crystal & space group & system & functional & result \\
\hline
Ba$_2$PdAuP$_2$ & P$\bar{6}$m2 & external pressure of 4 GPa & DFT (r2SCAN) & lowest optical phonon at the zone centre (negative if imaginary) 68.51 cm⁻¹ \\
Cu2Ga3 & P-3m1 & +1.5% uniaxial strain along [0001] & DFT (r2SCAN) & lowest optical phonon at the zone centre (negative if imaginary) 85.97 cm⁻¹ \\
Ta2NiAl3 & P63/mmc & - & hybrid DFT (HSE06) & lowest optical phonon at the zone centre (negative if imaginary) 116.0 cm⁻¹ \\
KGaO2 & P63/mmc & on the lattice of KScO2 & DFT-PBEsol & lowest optical phonon at the zone centre (negative if imaginary) 57.84 cm⁻¹; mean electronic relative permittivity 3.972; long-wavelength refractive index (mean over directions) 1.993; birefringence (extraordinary less ordinary index) -0.183 \\
CaTiPb$_2$O$_6$ & P4mm & - & MACE-MPA-0 (machine-learned potential) & lowest optical phonon at the zone centre (negative if imaginary) -48.07 cm⁻¹ \\
CoAuIn$_4$ & P4/mmm & - & hybrid DFT (HSE06) & lowest optical phonon at the zone centre (negative if imaginary) 75.52 cm⁻¹ \\
Cu$_3$Sc$_3$SiSe$_8$ & P$\bar{4}$ & biaxially strained by -1.2% in the (001) plane & hybrid DFT (HSE06) & lowest optical phonon at the zone centre (negative if imaginary) 38.80 cm⁻¹ \\
Ru$_3$As$_2$ & P$\bar{3}$m1 & keeping the Ru$_3$P$_2$ lattice & hybrid DFT (HSE06) & lowest optical phonon at the zone centre (negative if imaginary) 161.7 cm⁻¹ \\